Crystal & Symmetry & Method & Result \\
\hline
LiNbO3-type TiFeO3 & - & SevenNet-l3i5 (machine-learned potential) & unit cell volume (hexagonal axes) 326.2 Å³; number of atoms in the cell 30 \\
orthorhombic W2Ta & Fmmm, orthorhombic & DFT-LDA & unit cell volume 190.6 Å³; number of atoms in the cell 12 \\
monoclinic Zn2Sr5 & C2/c, monoclinic & DFT (PBEsol) & unit cell volume 1106 Å³; number of formula units Z 4 \\
trigonal PtPdMnO6 & P312, trigonal & rev-vdW-DF2 & unit cell volume 102.1 Å³; number of formula units Z 1 \\